First-principles data

hexagonal SnInMn₆ (P-6m2, hexagonal)
functional: DFT (PBE)
remark: not the ground state
cell volume (Z = 1): 111.9 Å³

Zn2SnGeO6 (R3)
functional: DFT (PBEsol)
cell volume (hexagonal axes, 30 atoms): 312.8 Å³

rhombohedral AlGaSeS₂ (R-3m, rhombohedral)
functional: optB86b-vdW
unit cell volume (hexagonal axes): 639.0 Å³
number of atoms in the cell: 30
volume per atom: 21.30 Å³

tetragonal AlNaSiSe₄ (I-4, tetragonal)
functional: SevenNet-l3i5 (machine-learned potential)
volume of the conventional unit cell: 396.8 Å³
number of formula units Z: 2
volume per atom: 28.34 Å³

tetragonal Zn₂Cu₄MnMg (P4/mmm, tetragonal)
functional: PET-OMat-S (machine-learned potential)
unit cell volume (8 atoms): 107.5 Å³

orthorhombic AlRu₂Sc₆ (Immm, orthorhombic)
functional: r2SCAN meta-GGA
cell volume V (36 atoms): 744.8 Å³

orthorhombic Ni₂Ca₃O₅ (Cmmm, orthorhombic)
functional: PET-OMat-S (machine-learned potential)
unit cell volume: 243.9 Å³
number of formula units Z: 2
volume per atom: 12.20 Å³

orthorhombic CuRh₂ (Pmmn, orthorhombic)
functional: DFT (PBEsol)
volume of the conventional unit cell: 155.0 Å³
number of atoms in the cell: 12
volume per atom: 12.92 Å³

monoclinic Ag₄O₃ (C2/c, monoclinic)
functional: r2SCAN meta-GGA
unit-cell volume: 449.4 Å³
number of atoms in the cell: 28

monoclinic Bi₂BaS₂O₄ (C2, monoclinic)
functional: SevenNet-0 (machine-learned potential)
unit cell volume: 386.1 Å³
number of atoms in the cell: 18

orthorhombic ordered In₀.₅Al₀.₅N (Pna2₁, orthorhombic)
functional: HSEsol
unit cell volume: 198.7 Å³
number of atoms in the cell: 16
volume per atom: 12.42 Å³

MnN (Fm-3m)
functional: DFT (PBE)
remark: not the ground state
volume of the unit cell (Z = 4): 69.70 Å³
volume per atom: 8.712 Å³

cubic Bi₄Au₃Ce₃ (I-43d, cubic)
functional: r2SCAN+rVV10
unit-cell volume: 1081 Å³
number of atoms in the cell: 40

PdSn (Pnma)
functional: PET-OMat-S (machine-learned potential)
unit cell volume (Z = 4): 159.3 Å³

hexagonal Pt₃Ca₂Si (P6₃/mmc, hexagonal)
functional: r2SCAN meta-GGA
cell volume (Z = 2): 214.7 Å³

orthorhombic MnZrGe (Pnma, orthorhombic)
functional: PET-OMat-S (machine-learned potential)
unit cell volume: 196.8 Å³
number of formula units Z: 4

tetragonal Al₅RhW₄ (P4/m, tetragonal)
functional: r2SCAN meta-GGA
cell volume V (10 atoms): 148.3 Å³

Cu6InSn (P-6m2)
functional: DFT-LDA
unit cell volume: 107.4 Å³
number of atoms in the cell: 8

Ca3Hf2S7 (I4/mmm)
functional: MACE-MPA-0 (machine-learned potential)
unit cell volume (24 atoms): 577.2 Å³

ThZnPN (P4/nmm)
functional: r2SCAN+rVV10
cell volume V (8 atoms): 142.2 Å³

hexagonal Cu₂Ni₃Ca (P6/mmm, hexagonal)
functional: revTPSS
volume of the conventional unit cell: 81.18 Å³
number of atoms in the cell: 6

tetragonal B₂CSe (I-42d, tetragonal)
functional: r2SCAN meta-GGA
unit-cell volume: 157.7 Å³
number of atoms in the cell: 16

VNi (Cmmm)
functional: SevenNet-l3i5 (machine-learned potential)
cell volume: 95.44 Å³
number of formula units Z: 4

monoclinic Au₂Ni₉O₁₃ (Pm, monoclinic)
functional: r2SCAN meta-GGA
volume of the conventional unit cell: 490.6 Å³
number of formula units Z: 2